Calculated properties

K3InV2O8 in P-3m1
functional: HSE06
calculated band gap: 5.08 eV

NiAs2O6 in P-31m
functional: r2SCAN+U
electrons per atom (filled shells, O 2p): 5.0
band centre from the valence band top (filled shells, O 2p): -3.03 eV

BeV4Se7S in R3m
functional: r2SCAN
volume: 19.5 Å³/atom

LiPb2Br4Cl in C2/m
functional: r2SCAN+SOC
valence spin splitting: 0.00 meV
valence spin splitting coefficient α: 0.00 eV Å
conduction spin splitting: 0.00 meV
conduction spin splitting coefficient α: 0.00 eV Å

Mg2Si2As3P in C2, n-type carriers
functional: r2SCAN+SOC
Seebeck coefficient at 900 K (doping 1e+18 per cm³): -543 μV/K
Seebeck coefficient at 900 K (doping 1e+19 per cm³): -349 μV/K
Seebeck coefficient at 900 K (doping 1e+20 per cm³): -187 μV/K
Seebeck coefficient at 900 K (doping 1e+21 per cm³): -89 μV/K

amorphous Sn74Hf26 oxide
functional: r2SCAN+rVV10
remark: a learned potential made the glass
density: 7.318 g/cm³
Young's modulus: 131.512 GPa
mean coordination of the cations: 6.044
mean bond length: 2.082 Å
formation energy: -2.241 eV/atom

Zr4SiC2As in P-6m2
functional: r2SCAN
remark: metallic, and in good metals electrons carry most of the heat
bulk over shear modulus: 1.63
longitudinal sound speed: 6.88 km/s
transverse sound speed: 4.00 km/s
mean sound speed: 4.44 km/s
Debye temperature: 520 K
minimum lattice thermal conductivity: 1.3 W/(m K)

Mo2Pt in I4_1/amd
functional: r2SCAN
formation energy: -0.14 eV/atom

Hf7Co2Bi2 in Imm2
functional: r2SCAN
calculated band gap with spin-orbit coupling: 0.00 eV

Y6InSi2Te3 in C2/m
functional: r2SCAN+rVV10
interband ε2 (0.5 eV): 29
interband ε2 (0.75 eV): 20
interband ε2 (1 eV): 17
interband ε2 (1.25 eV): 15
interband ε2 (1.5 eV): 12
interband ε2 (2 eV): 9.4

BiSb3Te6 in Cm
functional: r2SCAN+SOC
remark: The undoped crystal's own electrons and holes change the coefficient by 10 μV/K or more up to 10¹⁸ per cm³ at 300 K, up to 10¹⁹ at 600 K and up to 10²⁰ at 900 K, and the second set's often at heavier doping and lower temperature too. Those values hang on the gap, and on giving electrons and holes the same relaxation time. r2SCAN usually makes a gap too narrow. HSE06 gives these bands a gap of 0.12 eV
undoped conductivity over relaxation time (best conducting, 300 K): 0.49 ×10¹⁸ per Ω m s
undoped conductivity over relaxation time (best conducting, 600 K): 3.8 ×10¹⁸ per Ω m s
undoped conductivity over relaxation time (best conducting, 900 K): 8.9 ×10¹⁸ per Ω m s
undoped conductivity over relaxation time (second, 300 K): 0.47 ×10¹⁸ per Ω m s
undoped conductivity over relaxation time (second, 600 K): 3.7 ×10¹⁸ per Ω m s
undoped conductivity over relaxation time (second, 900 K): 8.8 ×10¹⁸ per Ω m s

Pb7Sn3 in C2/m, ε_biax = +2% in the (001) plane
functional: PBEsol
lattice constant a: 17.76 Å
lattice constant b: 5.044 Å
lattice constant c: 6.802 Å
density: 10.14 g/cm³
mean distance to the nearest neighbour: 3.379 Å
shortest distance from Pb to its first shell of neighbours: 3.351 Å